Calculated properties

We ran DFT-LDA on FeIr3Rh (space group Cm) (remark: not the ground state) and found that its total magnetic moment per formula unit is 2.52 μB.